CaWO4 (I41/a) / LAK / bulk modulus 89 GPa [experimental value: bulk modulus = 77.28 GPa (tetragonal, 295 K, adiabatic, Hill average of single-crystal elastic constants)]
tetragonal YPdAl₅ (P4/mmm) / PET-OMat-S (machine-learned potential) / bulk modulus 86 GPa
Ag2MgSiTe4 (I-42m) / DFT (r2SCAN) / bulk modulus 44 GPa
monoclinic ScIrO₄ (P2₁/c) / DFT (r2SCAN) / bulk modulus 193 GPa
orthorhombic Ag₂SiS₃ (Cmc2₁) / DFT-PBEsol / bulk modulus 64 GPa
rhombohedral Mn₃VS₄ (R3̄m) / r²SCAN+rVV10 / bulk modulus 89 GPa
K3Sr2Ca2Bi3F20 (I41/amd) / DFT (r2SCAN) / bulk modulus 72 GPa
Y2ZnAl (P4/mmm) / DFT (r2SCAN) / bulk modulus 67 GPa
rhombohedral BaRh₂Sn (R3̄m) / DFT (r2SCAN) / bulk modulus 64 GPa
trigonal Rb₂AgCoCl₆ (P3̄m1) / DFT (r2SCAN) / bulk modulus 13 GPa
monoclinic Ca₃Ge₂As₄ (P2₁/c) / DFT (r2SCAN) / bulk modulus 51 GPa
tetragonal LaPt₅Al₂ (I4/mmm) / DFT (r2SCAN) / bulk modulus 166 GPa